compound & space group & functional & result & experiment \\
\hline
Cr2 S2 Se2 Zn1 & F-43m, #216 & r²SCAN & gap slope with pressure 2.0 meV/GPa; calculated gap slope with log volume -0.17 eV; log moment slope with log volume 0.40; hydrostatic bulk modulus 85.0 GPa & - \\
potassium manganese chloride & P4/mbm, #127 & r2SCAN+U & gap slope with pressure -28.4 meV/GPa; calculated gap slope with log volume 0.97 eV; calculated least direct gap slope with log volume 1.51 eV; log moment slope with log volume 0.09; hydrostatic bulk modulus 34.2 GPa & - \\
Cu1 Nb1 O3 & R-3c, #167 & r²SCAN & gap slope with pressure 3.6 meV/GPa; calculated gap slope with log volume -0.82 eV; calculated least direct gap slope with log volume -0.99 eV; hydrostatic bulk modulus 227 GPa & - \\
Cr1 Ir1 O6 Sb1 & P4$_{2}$nm, #102 & r2SCAN+U & gap slope with pressure -0.1 meV/GPa; calculated gap slope with log volume 0.02 eV; calculated least direct gap slope with log volume 0.31 eV; log moment slope with log volume 0.43; hydrostatic bulk modulus 238 GPa & - \\
C$_{10}$H$_{22}$Cl$_{2}$CuN$_{2}$ & C2, #5 & r2SCAN+rVV10 & gap slope with pressure -5.4 meV/GPa; calculated gap slope with log volume 0.09 eV; calculated least direct gap slope with log volume 0.03 eV; hydrostatic bulk modulus 15.8 GPa & - \\
Sr2CaSe3 & Immm & r2SCAN+rVV10 & gap slope with pressure -44.7 meV/GPa; calculated gap slope with log volume 2.18 eV; calculated least direct gap slope with log volume 1.47 eV; hydrostatic bulk modulus 48.7 GPa & - \\
lithium copper vanadate & Imma, #74 & r²SCAN & gap slope with pressure -63.4 meV/GPa; calculated gap slope with log volume 5.79 eV; calculated least direct gap slope with log volume 5.04 eV; log moment slope with log volume 0.04; hydrostatic bulk modulus 91.4 GPa & - \\
C13H17NO & P21 & r2SCAN+rVV10 & gap slope with pressure -62.5 meV/GPa; calculated gap slope with log volume 0.81 eV; calculated least direct gap slope with log volume 1.57 eV; hydrostatic bulk modulus 13.0 GPa & - \\
matsubaraite (Sr$_{4}$Ti$_{5}$Si$_{4}$O$_{22}$) & C2/m, #12 & r²SCAN & gap slope with pressure 2.1 meV/GPa; calculated gap slope with log volume -0.30 eV; calculated least direct gap slope with log volume -0.30 eV; hydrostatic bulk modulus 139 GPa & - \\
Ag1 C4 O12 Zn3 & C2, #5 & r²SCAN & gap slope with pressure 6.9 meV/GPa; calculated gap slope with log volume -0.76 eV; calculated least direct gap slope with log volume -0.73 eV; log moment slope with log volume -0.07; hydrostatic bulk modulus 111 GPa & - \\
C$_{16}$H$_{20}$O & P2$_{1}$, #4 & r2SCAN+rVV10 & gap slope with pressure -243 meV/GPa; calculated gap slope with log volume 2.51 eV; calculated least direct gap slope with log volume 0.99 eV; hydrostatic bulk modulus 10.3 GPa & - \\
Au1 Ba1 Ca1 N1 & Cmcm, #63 & r²SCAN & gap slope with pressure 4.5 meV/GPa; calculated gap slope with log volume -0.21 eV; calculated least direct gap slope with log volume -0.28 eV; hydrostatic bulk modulus 46.2 GPa & - \\
ordered Mg$_{0.2}$Cd$_{0.8}$O & I-4, #82 & r²SCAN & gap slope with pressure 5.1 meV/GPa; calculated gap slope with log volume -0.56 eV; calculated least direct gap slope with log volume -0.56 eV; hydrostatic bulk modulus 111 GPa & - \\
As3 H4 Mn1 N1 S6 & R3, #146 & r²SCAN & gap slope with pressure -145 meV/GPa; calculated gap slope with log volume 2.86 eV; calculated least direct gap slope with log volume 3.05 eV; log moment slope with log volume 0.05; hydrostatic bulk modulus 19.8 GPa & - \\
Ca2 Cr1 F6 & P2$_{1}$/c, #14 & r2SCAN+U & gap slope with pressure -36.2 meV/GPa; calculated gap slope with log volume 1.34 eV; calculated least direct gap slope with log volume 1.22 eV; log moment slope with log volume 0.02; hydrostatic bulk modulus 37.1 GPa & - \\
h-magnesium oxide & - & r²SCAN & gap slope with pressure 38.5 meV/GPa; calculated gap slope with log volume -5.30 eV; calculated least direct gap slope with log volume -5.30 eV; hydrostatic bulk modulus 137 GPa & MgO (Fm-3m): bulk modulus 160.3 GPa (isothermal) \\